DFT results

We ran r2SCAN with HSE06 band edges on the As vacancy in AsCuMg in P4/nmm, No. 129 (remark: further charges may be stable) and found that its donor level (0/+1) above E_v is 0.22 eV and its donor level (0/+1) below E_c is 0.01 eV.
When HoBi2O4I in P4/mmm (at 600 K) is calculated with r2SCAN, the lattice contribution to the thermal conductivity parallel to a is 3.5 W/(m·K), the lattice contribution to the b-axis thermal conductivity is 3.5 W/(m·K) and the lattice part of the thermal conductivity along c is 0.74 W/(m·K).
When KPbSCl in R3m is calculated with r2SCAN+rVV10, the m_e* in the ab plane is 0.36 m_0 and the effective mass of electrons along the crystallographic c axis is 2.1 m_0.
When cubic Laves phase lanthanum dialuminide is calculated with rev-vdW-DF2, the C33 is 142 GPa, the C44 is 41.1 GPa and the C66 is 41.1 GPa.
When conduction electrons in tin monotelluride (SnTe) in R3m, No. 160 is calculated with r2SCAN with spin–orbit coupling (remark: The undoped crystal's own electrons and holes change the coefficient by 10 μV/K or more up to 10¹⁸ per cm³ at 300 K, up to 10¹⁹ at 600 K and up to 10²⁰ at 900 K, and the second set's often at heavier doping and lower temperature too. Those values, of which some even have their sign reversed, hang on the gap, and on giving electrons and holes the same relaxation time. r2SCAN usually makes a gap too narrow. HSE06 gives these bands a gap of 0.23 eV), the thermopower at 600 K for a doping level of 1e+20 cm⁻³ is -175 uV/K and the thermopower at 600 K for a doping level of 1e+21 cm⁻³ is -116 uV/K.
We ran r2SCAN with spin–orbit coupling on positive charge carriers (holes) in actinium oxybromide (AcOBr) in P4/nmm, No. 129 and found that its maximum S²σ/τ at 300 K is 10 ×10¹⁰ W/(m K² s), its maximum S²σ/τ at 600 K is 25 ×10¹⁰ W/(m K² s) and its maximum S²σ/τ at 900 K is 37 ×10¹⁰ W/(m K² s).
When amorphous S-Sb-Se-Ge (33 at.% Sb, 10 at.% Se and 7 at.% Ge, balance S) is calculated with r2SCAN+rVV10 (remark: a learned potential made the glass), the material density is 4.02 g/cm³.
We ran r2SCAN on GdO2Rb in R-3m, No. 166 and found that its mean net atomic charge of Rb from Bader analysis is 0.80 e, its mean net atomic charge of Gd from Bader analysis is 2.08 e and its mean net atomic charge of O from Bader analysis is -1.44 e.
We ran r2SCAN on CaF6Ga in Fm-3m, No. 225 and found that its R(450 nm) is 4 %, its R(550 nm) is 1 %, its R(633 nm) is 0.0 % and its R(650 nm) is 0.0 %.
We ran r2SCAN on copper(II) oxide (CuO) in P42/mmc, No. 131 and found that its bulk modulus B_0 is 167 GPa.
When Al2Cl8CsTl in R-3, No. 148 is calculated with r2SCAN+rVV10, the V_zz at the Cs nucleus is -4.70 ×10²¹ V/m², the EFG asymmetry parameter η at the Cs site is 0.00, the Cs quadrupolar coupling constant C_Q (absolute value) is 0.390 MHz, the highest-frequency Cs NQR line is 0.084 MHz, the V_zz at the Tl nucleus is 0.86 ×10²¹ V/m² and the EFG asymmetry parameter η at the Tl site is 0.00.
We ran r2SCAN on MnTa2 in P21/m, No. 11 and found that its atomic volume is 15.6 Å³ per atom.
When the neutral Pd vacancy in NiPdSi2 in P21/m, No. 11 (Pd-rich regime) is calculated with r2SCAN, the E_form is 2.33 eV.
We ran r2SCAN on BaO6TeU in P-31c, No. 163 and found that its computed band-gap energy is 1.66 eV.
When AuTa3 in P4/mmm, No. 123 is calculated with r2SCAN, the free-carrier plasma frequency is 4.84 eV, the Fermi-surface rms average of v_F is 4.38 ×10⁵ m/s, the electrical resistivity times electron MFP is 9.66 ×10⁻¹⁶ Ω m², the plasma frequency along the direction where it is lowest is 4.81 eV, the Drude plasma energy (maximum over directions) is 4.91 eV and the best-axis ρλ is 9.64 ×10⁻¹⁶ Ω m².
We ran PBEsol on Hf2NbSb in P4/mmm and found that its softest optical mode frequency at q = 0 (negative if unstable) is 98.66 cm-1, its phonon-limited in-plane resistivity ρ_ab at 300 K is 27.66 μΩ cm, its ρ_ph(300 K) along c is 17.38 μΩ cm, its EPC constant λ is 0.337 and its electron MFP at 300 K is 6.405 nm.